Computed values

[DFT (r2SCAN)] Tb₂Ni₂Al (Immm, orthorhombic): G = 37.1 GPa, Young's modulus = 98.6 GPa, Poisson ratio = 0.33, density = 8.25 g/cm^3, bulk modulus (K) = 96.1 GPa, universal elastic anisotropy (AU) = 0.57
[DFT (r2SCAN)] Sc₄RhAu₂Zn (R3̄m, rhombohedral): G = 38.1 GPa, Young's modulus = 103 GPa, Poisson ratio = 0.35, density = 8.33 g/cm^3, bulk modulus (K) = 112 GPa, universal elastic anisotropy (AU) = 0.65
[DFT (r2SCAN)] Ta3MnAl2C (Fd-3m): G = 156 GPa, Young's modulus = 371 GPa, Poisson ratio = 0.19, density = 11.1 g/cm^3, bulk modulus (K) = 202 GPa, universal elastic anisotropy (AU) = 0.00
[r²SCAN+U] FeSbO4 (I41md): G = 103 GPa, Young's modulus = 265 GPa
[r²SCAN+U] Tm₉Cr₃Sb₄O₂₈ (P2, monoclinic): G = 107 GPa, Young's modulus = 269 GPa
[r²SCAN+U] TiTaO4 (P-1): G = 106 GPa, Young's modulus = 275 GPa
[DFT (r2SCAN)] LaIrIn (Pnma): G = 25.3 GPa, Young's modulus = 70.1 GPa, Poisson ratio = 0.39, density = 10.7 g/cm^3, bulk modulus (K) = 102 GPa, universal elastic anisotropy (AU) = 0.94
[DFT (PBEsol)] Sc₆Ru₇Al₁₆ (Fm3̄m, cubic): G = 73 GPa, Young's modulus = 187 GPa
[DFT (r2SCAN)] V8O (I4/mmm): G = 84 GPa, Young's modulus = 222 GPa
[DFT (r2SCAN)] Sc4CoRu (I422): G = 22.9 GPa, Young's modulus = 63.3 GPa, Poisson ratio = 0.38, density = 4.90 g/cm^3, bulk modulus (K) = 88.4 GPa, universal elastic anisotropy (AU) = 4.1
[r²SCAN+rVV10] Bi₃Te₂Se₂ (C2/m, monoclinic): G = 7.3 GPa, Young's modulus = 20.2 GPa, Poisson ratio = 0.38, density = 7.19 g/cm^3, bulk modulus (K) = 27.1 GPa, universal elastic anisotropy (AU) = 1.9
[r²SCAN+rVV10] HgAsO₃ (P3̄1m, trigonal): G = 24 GPa, Young's modulus = 66 GPa